First-principles data

Sr2Cu in I4/mmm; SevenNet-l3i5 (machine-learned potential); lowest Γ-point phonon frequency excluding acoustic modes (imaginary reported as negative): 54.70 cm^-1